DFT results

compound  space group  case  method  result
ZnSmCsTe$_{3}$  Cmcm  at 300 K  r2SCAN+rVV10  median speed (heat carriers along the worst direction) 0.78 km/s; median lifetime (heat carriers along the worst direction) 14 ps
CuBaF$_{5}$  Immm  at 300 K  r2SCAN  median speed (heat carriers along the worst direction) 1.3 km/s; median lifetime (heat carriers along the worst direction) 1.3 ps
Al$_{2}$CaTe$_{4}$  P4/nbm  at 300 K  r2SCAN+rVV10  median speed (heat carriers along the best direction) 1.6 km/s; median lifetime (heat carriers along the best direction) 7.5 ps
YBO$_{2}$Te  Cmc2$_{1}$  at 300 K  r2SCAN  median speed (heat carriers along the best direction) 3.1 km/s